{"formula": "CdI2-type GeI2", "sg": "P-3m1", "xc": "rev-vdW-DF2", "unit cell volume (Z = 1) [Å³]": 106.7}